Computed values

rubidium lanthanum tungsten oxide RbLaW2O8 [C2/m, monoclinic] by r2SCAN with independent particles and HSE06's gap, at long wavelengths → long-wave birefringence by independent particles 0.022, long-wave refractive index by independent particles 2.01